Simulation summary

When Sr2MgO2Cl2 (P21/m) is calculated with r2SCAN+rVV10, the total spin moment per formula unit is 0.00 μB.
We ran DFT-r2SCAN on tetragonal AlZn2NaTe4 (I-4, #82) and found that its total spin moment per formula unit is 0.00 μB.
When cubic InAu2Ca (Fm-3m, #225) is calculated with r2SCAN+rVV10, the total spin moment per formula unit is 0.00 μB.
When cubic FePd (Pm-3m, #221) is calculated with DFT-PBEsol (remark: not the ground state), the total spin moment per formula unit is 3.37 μB.
When TaBC (Cmcm) is calculated with DFT-r2SCAN, the total spin moment per formula unit is 0.00 μB.
We ran r2SCAN+rVV10 on orthorhombic GaEu2Si (Amm2, #38) and found that its total spin moment per formula unit is 0.00 μB.
When rhombohedral Sb2Te2S (R-3m, #166) is calculated with HSE06+D3, the total spin moment per formula unit is 0.00 μB.
When hexagonal manganese diboride (P6/mmm, #191) is calculated with WC (remark: not the ground state), the total spin moment per formula unit is 1.73 μB.
We ran r2SCAN+U on rhombohedral FeNi2SbO6 (R3, #146) and found that its total spin moment per formula unit is 0.00 μB.
When monoclinic PtBi2O2Br4 (C2/m, #12) is calculated with r2SCAN+rVV10, the total spin moment per formula unit is 0.00 μB.
When hexagonal WBeN2 (P63mc, #186) is calculated with DFT-r2SCAN, the total spin moment per formula unit is 0.00 μB.
We ran PBEsol+SOC on cubic FeGaLa6O2 (Fm-3m, #225) (remark: not the ground state) and found that its total spin moment per formula unit is 2.95 μB.
When hexagonal Th2LaCsO6 (P63/mmc, #194) is calculated with DFT-HSE06, the total spin moment per formula unit is 0.00 μB.
We ran DFT-r2SCAN on orthorhombic Yb5Ge4 (Pnma, #62) and found that its total spin moment per formula unit is 1.97 μB.
We ran DFT-r2SCAN on monoclinic Zr6AsS4 (C2/m, #12) (remark: the magnetic order is undecided) and found that its total spin moment per formula unit is 0.81 μB.
When tetragonal SnPt2Lu2 (P42/mnm, #136) is calculated with DFT-r2SCAN, the total spin moment per formula unit is 0.00 μB.
We ran DFT-r2SCAN on monoclinic SnCrKS4 (P2/m, #10) and found that its total spin moment per formula unit is 0.00 μB.
When Cs2HfCl6 (Fm-3m) is calculated with DFT-r2SCAN, the total spin moment per formula unit is 0.00 μB.
We ran DFT-r2SCAN on monoclinic titanium(III) sulfide (Cc, #9) and found that its total spin moment per formula unit is 0.00 μB.
When tetragonal MgNa2CsP (P4/nmm, #129) is calculated with r2SCAN+rVV10, the total spin moment per formula unit is 0.00 μB.
We ran HSE06+D3 on trigonal Hg2GaB3C16N16 (P3m1, #156) and found that its total spin moment per formula unit is 0.00 μB.
When orthorhombic PbAu3Rb2 (Pmma, #51) is calculated with DFT-r2SCAN, the total spin moment per formula unit is 0.00 μB.
We ran r2SCANh on tetragonal ZnAg2SiSe4 (I-4, #82) and found that its total spin moment per formula unit is 0.00 μB.
We ran r2SCAN+rVV10 on Cs2SnGeTe4 (P21/c) and found that its total spin moment per formula unit is 0.00 μB.
When rhombohedral Ag3Co2 (R-3m, #166) is calculated with DFT-HSE06 (remark: doubtful: it relaxed to a cell whose proportions differ from the given one's by over 8%; another spin order may be lower), the total spin moment per formula unit is 3.87 μB.
We ran DFT-r2SCAN on tetragonal Cd2GeSiAs4 (I-4, #82) and found that its total spin moment per formula unit is 0.00 μB.
We ran r2SCAN+rVV10 on IrVO4 (P21) and found that its total spin moment per formula unit is 0.00 μB.
We ran BLYP on trigonal RuCs2F6 (P-3m1, #164) (remark: another spin order may be lower) and found that its total spin moment per formula unit is 2.00 μB.
When cubic Pt3Ce3Sb4 (I-43d, #220) is calculated with r2SCAN+rVV10, the total spin moment per formula unit is 0.00 μB.
We ran r2SCAN+rVV10 on Cs2S3 (Cmc21) and found that its total spin moment per formula unit is 0.00 μB.
When monoclinic PbLi2Cl6 (C2/m, #12) is calculated with r2SCAN+rVV10, the total spin moment per formula unit is 0.00 μB.
We ran DFT-PBEsol on TaFe6In (P4/mmm) (remark: another spin order may be lower) and found that its total spin moment per formula unit is 11.70 μB.